At the r2SCAN+U level, BaLaCrTiO6 [Pmma, no. 51] shows an E_hull of 22 meV atom⁻¹ and a mass per unit volume of 6.42 g/cc.
At the r2SCAN meta-GGA level, Pb2Hg2Zn3Te7 [R3m] (on the lattice of Cd2Hg2Zn3Te7) shows a minimum optical phonon frequency ω_min at the Γ point (imaginary modes negative) of -26.48 1/cm.
At the PET-OMat-S+D3(BJ) (machine-learned potential) level, ordered BaSe0.8Te0.2 [I4/m, no. 87] shows a minimum optical phonon frequency ω_min at the Γ point (imaginary modes negative) of 51.03 1/cm, an isotropic average of the lattice thermal conductivity tensor at 300 K of 4.059 W m-1 K-1, a lattice contribution to the thermal conductivity normal to the c axis at 300 K of 3.892 W m-1 K-1, a κ_L,c(300 K) of 4.394 W m-1 K-1 and an orientation-averaged phonon thermal conductivity at 300 K for isotopically pure material of 4.106 W m-1 K-1.
According to r2SCAN meta-GGA, HfZr2Pt2 [P4/mbm, no. 127] has a N(E_F) including spin-orbit coupling of 0.99 per eV per atom and a cohesive energy per atom with spin-orbit coupling (SOC) of 6.42 eV per atom.
According to r2SCAN+rVV10, C7H11O15S2Sc3 [P-1, no. 2] has an average atomic basin volume of scandium from Bader analysis of 8.5 Å^3, an average atomic basin volume of hydrogen from Bader analysis of 3.0 Å^3, an average atomic basin volume of carbon from Bader analysis of 9.2 Å^3, an average atomic basin volume of oxygen from Bader analysis of 16.6 Å^3 and an average atomic basin volume of sulfur from Bader analysis of 5.1 Å^3.
At the r2SCAN+SOC level, holes in Nb4AlC3 [P63/mmc] (remark: The undoped crystal's own electrons and holes change the coefficient by 10 μV/K or more up to 10²¹ per cm³ at 300 K, up to 10²¹ at 600 K and up to 10²¹ at 900 K, and the second set's often at heavier doping and lower temperature too. Those values, of which some even have their sign reversed, hang on the overlap, and on giving electrons and holes the same relaxation time. r2SCAN can close a real gap. HSE06 gives these bands no gap) shows a thermopower S with 1e+18 carriers/cm³ at 300 K of -13 μV K⁻¹, a thermopower S with 1e+19 carriers/cm³ at 300 K of -13 μV K⁻¹, a thermopower S with 1e+20 carriers/cm³ at 300 K of -13 μV K⁻¹ and a thermopower S with 1e+21 carriers/cm³ at 300 K of -14 μV K⁻¹.
According to r2SCAN+rVV10 with HSE06 band edges, a NdPO4(001)/hexagonal MoTe2(0001) heterostructure (remark: 4f levels left out) has a ΔE_v (NdPO4 relative to MoTe2) of -3.81 eV and a ΔE_c (NdPO4 relative to MoTe2) of 2.50 eV.
According to r2SCAN+U, Ce3PuO4Cl4 [P4mm, no. 99] has a calculated direct band gap of 0.76 eV and a calculated E_gap with SO coupling of 0.89 eV.
At the r2SCAN meta-GGA level, Ta5C3 [C2/m, no. 12] shows a mass per unit volume of 14.84 g/cc, an energy relative to competing phases of -2 meV atom⁻¹, a cohesive energy of the solid of 8.54 eV per atom and a DOS at the Fermi level of 0.22 per eV per atom.
According to r2SCAN meta-GGA, Sr2IrNbO6 [P21/m] has a volume per atom of 12.7 Å^3/atom.
According to r2SCAN+SOC, Mn3Pd4Ge [I4/mmm] has a Pd orbital moment for magnetization along the c axis of 0.006 Bohr magnetons and a Pd orbital moment for magnetization along the a axis of 0.006 Bohr magnetons.
At the GGA-PBEsol level, ZrTaV2Ge2 [P4mm, no. 99] shows a formation energy per atom of -0.58 eV per atom.
According to r2SCAN meta-GGA, Zr2Co3Cu4 [Fmmm] has a net spin moment of 0.40 μ_B/atom.
According to r2SCAN meta-GGA, a neutral O vacancy in ZnMoO4 [P-1] (site 2i at 0.26 0.87 0.76, O-rich) has an E_form of 4.68 eV.
According to r2SCAN meta-GGA, Na3Np3ZrS8 [R-3m, no. 166] has a magnitude of the Np spin magnetic moment with spin-orbit coupling of 3.46 Bohr magnetons and a net μ_spin (SOC) of 11.60 μB per formula unit.
According to r2SCAN+U+rVV10, orthorhombic VO(SO4)·5H2O has an occupation n_2p per O atom of 4.9 and an occupied O 2p band centre relative to the VBM of -4.18 eV.
At the GGA-PBEsol level, Ta5Ru [Cmmm, no. 65] shows an electronic density of states near the Fermi level (within about 0.2 eV) of 0.790 states/eV per atom.
At the SevenNet-0+D3(BJ) (machine-learned potential) level, TiP2O6F2 [P-3] shows an elastic tensor component C44 of 14.74 GPa and a ν_VRH of 0.176.
According to r2SCAN+rVV10, Cr2SeSCl2 [Pmm2, no. 25] has an opposite-spin valence band edge below the VBM of 0.01 eV and a conduction band edge splitting ΔE_c between spin channels of 1.19 eV.
According to r2SCAN+rVV10, C3H4BN2Cl3 [P-1, no. 2] has an average atomic basin volume of carbon from Bader analysis of 10.1 Å^3, an average atomic basin volume of hydrogen from Bader analysis of 4.8 Å^3, an average atomic basin volume of boron from Bader analysis of 2.2 Å^3, an average atomic basin volume of nitrogen from Bader analysis of 13.0 Å^3 and an average atomic basin volume of chlorine from Bader analysis of 30.5 Å^3.
At the r2SCAN+U level, Y2MgVO6(010) surface [P21/c, no. 14] (terminated by 2 O, with Y beneath, from the bulk band edges) shows a CBM depth below vacuum of 4.01 eV.
According to r2SCAN meta-GGA, MgAl2SnO6 [R3, no. 146] has an average atomic basin volume of magnesium from Bader analysis of 4.6 Å^3, an average atomic basin volume of aluminum from Bader analysis of 3.3 Å^3, an average atomic basin volume of tin from Bader analysis of 9.9 Å^3 and an average atomic basin volume of oxygen from Bader analysis of 12.7 Å^3.
According to HSE06 hybrid DFT, CaNaAuGeS4 [C2, no. 5] has a volume per atom of 23.9 Å^3/atom.
According to r2SCAN meta-GGA, Y6NiIn2 [P-62m] (remark: metallic, and in good metals electrons carry most of the heat) has a ratio of bulk modulus to shear modulus of 1.97, a longitudinal sound velocity of 4.19 km/s, a transverse elastic wave velocity v_t of 2.30 km/s, a mean sound speed of 2.57 km/s, a θ_D of 252 K and a minimum lattice thermal conductivity of 0.53 W m-1 K-1.
At the r2SCAN+rVV10 level, Cs3K3CaBr8 [R-3m] shows an unsigned quadrupole coupling constant (QCC) of K of 1.38 MHz, a highest K NQR frequency of 0.704 MHz, a principal component of the electric field gradient at the calcium site of 0.28 ×10²¹ V/m², a quadrupole asymmetry parameter for calcium of 0.00, an unsigned quadrupole coupling constant (QCC) of Ca of 0.279 MHz and a highest Ca NQR frequency of 0.060 MHz.
At the r2SCAN with HSE06 band edges level, a HfNi2Ga/In2AsP(110) Schottky junction (remark: this method failed its lab check) shows a Schottky barrier height for electrons of -0.17 eV and a Schottky barrier height for holes of 0.92 eV.
According to r2SCAN+rVV10, Fm-3m PbSe(100) on P4/nmm Bi2OS2(001) has an interfacial work of separation of 0.397 J m-2, a closest atomic contact across the interface of 3.27 Å and an interfacial dipole shift of -0.0922 eV.
At the GGA-PBEsol level, KYO2 [R-3m, no. 166] shows a net spin moment of 0.00 μ_B/atom.
At the r2SCAN meta-GGA level, Sc6NiIn2 [P-62m, no. 189] shows a CIE L* of 73, an a* of 2, a b* coordinate in CIELAB colour space of 3 and a C* (CIELAB color) of 3.
At the r2SCAN+rVV10 level, C9H6Cl3NO [P21/c, no. 14] shows an occupation n_2p per C atom of 2.6, an occupied C 2p band centre relative to the VBM of -5.10 eV, an occupation n_1s per H atom of 0.7, an occupied H 1s band centre relative to the VBM of -5.79 eV, an occupation n_2p per O atom of 4.6 and an occupied O 2p band centre relative to the VBM of -3.69 eV.
At the r2SCAN+U level, CaLaMnTiO6 [Pc] shows an elastic stiffness C46 of -33.4 GPa.
At the r2SCAN+rVV10 level, CsSbS6 [P21/c, no. 14] shows an E_hull of 0.0 meV atom⁻¹, a cohesive energy of the solid of 3.22 eV per atom, a mass per unit volume of 3.25 g/cc and a SOC-corrected formation energy of -0.460 eV per atom.